Simulation summary

Crystal & Space group & System & Theory & Remark & Result \\
\hline
Cu₆Ga₆Sn & Immm & - & r2SCAN meta-GGA & - & Drude plasma frequency 6.80 eV; root-mean-square Fermi velocity 9.16 ×10⁵ m/s; figure of merit ρ0λ 10.5 ×10⁻¹⁶ Ω m²; plasma frequency along the direction where it is lowest 6.65 eV; largest principal plasma frequency 6.91 eV; ρ × λ (best axis) 10.3 ×10⁻¹⁶ Ω m² \\
MgTi₂O₅(023) (Cmcm)/Ta₃N₅(023) (Cmcm) & - & - & r²SCAN+rVV10 with HSE06 band edges & - & Ev(MgTi₂O₅) - Ev(Ta₃N₅) -1.91 eV; Ec(MgTi₂O₅) - Ec(Ta₃N₅) 0.30 eV \\
GdNiBi & F-43m & - & r²SCAN and HSE06 & - & C11 180 GPa; C12 38.0 GPa; C44 41.8 GPa \\
ZrRhGa₅ & P4/mmm & - & r2SCAN meta-GGA & metallic, and in good metals electrons carry most of the heat & B/G 2.25; P-wave velocity VP 4.98 km/s; shear sound velocity 2.63 km/s; average acoustic velocity 2.94 km/s; ΘD 341 K; minimum phonon thermal conductivity 0.87 W/(m K) \\
ordered GaAs₀.₂₅P₀.₇₅ & P-43m & neutral v_P defect, phosphorus chemical potential at its upper limit & r2SCAN meta-GGA & - & unrelaxed defect formation energy 4.19 eV; change in net magnetic moment 0.9 μ_B \\
AmZn₃As₃ & P6₃/mmc & - & r2SCAN meta-GGA & - & electronic density of states N(EF) with SO coupling 0.36 per eV per atom \\
FeTa₃(PO₄)₆ & R3 & - & r²SCAN+U & - & EFG tensor eigenvalue Vzz for Fe 0.45 ×10²¹ V/m²; (Vxx − Vyy)/Vzz at the Fe site 0.00 \\
ordered InSb₀.₅P₀.₅ & I-42d & (110) slab & band alignment in G0W0 (on r²SCAN's bands) & - & surface quasiparticle ionisation energy (IE) from G_0W_0 5.50 eV; surface one-shot GW electron affinity at the most stable facet 4.78 eV \\